formula, symmetry, theory, remark, energy of mixing from Ir2Ni and Co2Ni in the P-3m1 structure [meV/atom]
Co₄Ir₂Ni₃, #12, PBEsol+SOC, doubtful: it includes the strain energy of another functional's geometry, 24.82